DFT results

Calculations on RbAuH [Cmmm] with r²SCAN+rVV10 yield an elastic constant C44 of 17.8 GPa, an elastic constant C55 of 2.8 GPa and an elastic constant C66 of 2.2 GPa.
Calculations on SnNi2La2 [C2/c, #15] with DFT-r2SCAN yield a NN Ni–Ni separation of 2.45 Å, a NN Ni–Sn separation of 2.73 Å and a NN La–Ni separation of 3.00 Å.
With r²SCAN with hybrid band edges, we obtain for amorphous Al2O3 on InAs (remark: a learned potential made the glass; this method failed its lab check) a conduction-band offset (Al2O3 minus InAs) of 3.353 eV and a valence-band offset (InAs minus Al2O3) of 3.661 eV.
Calculations on a scheelite-type UGeO4(001) slab (5.5 Å thick film) with MS-B86bl (remark: doubtful: it includes the strain energy of another functional's geometry) yield a surface formation energy of 0.64 J/m2.
Calculations on mobile electrons in Nb3TiO6 [R-3, #148] with HSE06 + spin-orbit coupling yield a maximum S²σ/τ at 300 K of 12 ×10¹⁰ W/(m K² s), a maximum S²σ/τ at 600 K of 15 ×10¹⁰ W/(m K² s) and a maximum S²σ/τ at 900 K of 13 ×10¹⁰ W/(m K² s).
Calculations on V_La in LaKTe2 [R-3m, #166] (growth conditions most conducive to defect formation) with r²SCAN+rVV10 with HSE06 band edges (remark: further charges may be stable) yield a formation energy (charge -3, Fermi level at VBM) of 5.60 eV.
With r²SCAN and r²SCAN+rVV10, we obtain for K5AuP2 [P63/mmc] (remark: has imaginary modes) a highest longitudinal-optic (LO) polar mode frequency of 324 cm^-1.
With DFT-r2SCAN, we obtain for AgMg6Sc [P4/mmm, #123] a product of resistivity and electron mean free path along the least favourable axis of 20.2 ×10⁻¹⁶ Ω m².
With DFT-r2SCAN, we obtain for RaPdSe2O6 [C2/c, #15] a ΔEf of -1.37 eV atom⁻¹.
Calculations on the 193Ir Mössbauer effect in IrK3O4 [I4/mmm, #139] with DFT-r2SCAN yield an iridium isomer shift referenced to metallic iridium of 2.85 mm/s.
Calculations on FeTaGe [Pnma, #62] with DFT-r2SCAN yield a tantalum 5d occupation number per atom of 4.2, a tantalum 5d band centre (filled states only, Fermi level at zero) of -2.91 eV, an iron 3d occupation number per atom of 6.8, an iron 3d band centre (filled states only, Fermi level at zero) of -2.94 eV, a germanium 4s occupation number per atom of 1.3 and a germanium 4s band centre (filled states only, Fermi level at zero) of -10.33 eV.
With DFT-r2SCAN, we obtain for CoFe4 [I4/mmm, #139] a DOS at the Fermi level of 0.41 per eV per atom.
With evGW0@PBEsol, we obtain for InCaI3 [Cmcm, #63] a computed band-gap energy of 4.38 eV.
With DFT-r2SCAN, we obtain for WCa2BaN4 [Pmn21, #31] (remark: signs depend on the cell's orientation) a NLO coefficient d33 of -9.10 pm/V, a NLO coefficient d31 of 7.78 pm/V and a NLO coefficient d32 of 6.61 pm/V.
With r²SCAN+rVV10, we obtain for Immm Nb3B4(001) on P63mc AlN(11-20), fit 2 (remark: this method failed a lab check: work of separation) a work of separation W_sep of 2.62 J/m2.
With DFT-r2SCAN, we obtain for Y3ZnGa3Sn2 [P-62m] an ε′(633 nm) of 1.7 and an imaginary relative permittivity (2nk) at 633 nm of 28.
With DFT-r2SCAN, we obtain for AmCs2F6 [P-3m1, #164] a net magnetization of 0.56 μB per atom.
Calculations on Ag2HgSnTe2S2 [C2] with r²SCAN+rVV10 with the gap of HSE06, with independent particles yield an imaginary part of the film's refractive index at 365 nm of 1.08 and a film refractive index at 365 nm of 2.95.
Calculations on AlB2-type tantalum diboride [P6/mmm, #191] with DFT-r2SCAN yield a sum of the elastic compliance constants s11 and s12 at 0 K of 1.77 1/TPa, a s13(0 K) of -0.80 1/TPa and a s33(0 K) of 2.93 1/TPa.
Calculations on NaTiVO5 [C2/c] with r²SCAN shifted to the HSE06 gap yield a RI at 589 nm (almost normal to the bc plane) of 2.15, a refractive index along the b axis at 589 nm of 2.19 and a RI at 589 nm (7° from the c axis) of 2.37.
Calculations on mobile electrons in CdSrK2Sb2 [Pmc21, #26] with HSE06 + spin-orbit coupling yield a peak relaxation-time-normalized power factor at 600 K with S at least 100 μV K⁻¹ in absolute value of 4.1 ×10¹⁰ W/(m K² s) and a peak relaxation-time-normalized power factor at 900 K with S at least 100 μV K⁻¹ in absolute value of 11 ×10¹⁰ W/(m K² s).
Calculations on Al4Be3O9 [P1, #1] with DFT-HSE06 yield a net magnetization of 0.00 μB per atom.
Calculations on Bi2AgSr2 [C2/m, #12] with r²SCAN+rVV10 yield a wavelength of the reflectance dip of 470 nm and a reflectance at the dip minimum of 37 %.
With DFT-r2SCAN, we obtain for Zn5Pd4Nb [P4/mmm, #123] an avg. Bader vol. (Nb) of 16.5 Å3, an avg. Bader vol. (Pd) of 16.6 Å3 and an avg. Bader vol. (Zn) of 12.1 Å3.
With DFT-HSE06, we obtain for SnCaTe2 [P4/mmm, #123] an elastic stiffness constant C44 of 14.76 GPa, a Voigt-Reuss-Hill Poisson ratio ν_VRH of 0.249, a speed of sound (longitudinal, polycrystalline) of 3.788 km/s, a vt (polycrystal) of 2.189 km/s and a Debye temperature (elastic) of 226.8 K.
With DFT-r2SCAN, we obtain for ScBi2Ba3O9 [P-3m1, #164] an electric field gradient Vzz at Bi of -3.63 ×10²¹ V/m², a Bi-site field-gradient asymmetry parameter of 0.00, a size of the Bi NMR quadrupolar coupling CQ of 37.1 MHz, a position of the highest-frequency peak in the bismuth NQR spectrum of 6.18 MHz, an electric field gradient Vzz at Sc of -0.54 ×10²¹ V/m² and a Sc-site field-gradient asymmetry parameter of 0.00.
Calculations on Al5Sr [P6/mmm, #191] with DFT-r2SCAN yield an electric field gradient Vzz at Sr of 2.34 ×10²¹ V/m², a Sr-site field-gradient asymmetry parameter of 0.00, a size of the Sr NMR quadrupolar coupling CQ of 17.3 MHz and a position of the highest-frequency peak in the strontium NQR spectrum of 2.88 MHz.
Calculations on a sheet of ZrTeS4 [C2/m] (1 layer) with HSE06+D3 yield a cleavage energy of 0.22 J/m2.
Calculations on a SnCoMn2(112) slab [Imm2, #44] with DFT-r2SCAN yield a surface formation energy of 1.03 J/m2.
With r²SCAN+U, we obtain for SnZrMnO6 [P42nm, #102] a maximum phonon frequency of 778 cm^-1, a phonon band centre of 385 cm^-1, a Debye temperature ΘD based on the mean phonon frequency ⟨ω⟩ of 739 K, a largest phonon band gap of 24 cm^-1, a zero-point vibrational energy of 71.7 meV/atom and a specific heat cv at 298 K of 0.460 kJ/(kg K).
Calculations on FeTi2O10P2 [P21/c, #14] with r²SCAN+U yield a magnetization of 0.27 T.
With DFT-r2SCAN, we obtain for Au2PdLa6 [P21/c, #14] a ΔEf of -0.55 eV atom⁻¹.